Computed values

r²SCAN+rVV10 run on Ba5Sb2Te (Pnma) finished: largest atom-resolved magnetic moment = 0.15 μ_B, μ_0M_s = 0.00 T, energy of the lowest non-ferromagnetic order relative to the ferromagnetic state = -4.2 meV per magnetic atom
r²SCAN run on Zn2SiF8 (C2/m, no. 12) finished: static dielectric constant κ = 9
r²SCAN run on Ca-Rh-Zn-Sn compound Ca2Rh4ZnSn3 (P-4m2, no. 115) (remark: metallic, and in good metals electrons carry most of the heat) finished: K/μ = 4.32, longitudinal sound velocity = 4.33 km s⁻¹, shear wave velocity = 1.82 km s⁻¹, average acoustic velocity = 2.06 km s⁻¹, Debye temperature θD = 224 K, minimum phonon thermal conductivity = 0.59 W/(m·K)
r²SCAN run on Y-Pd-Pt-Ga compound Y2PdPt3Ga4 (P-4m2, no. 115) finished: DOS at EF = 0.51 per eV per atom